- Pt2Ba6P (C2/m): r2SCAN+rVV10 unit cell volume (18 atoms) 833.9 Å³, volume per atom 46.33 Å³
- TiSiC2 (P63mc): AM05 unit cell volume (8 atoms) 92.80 Å³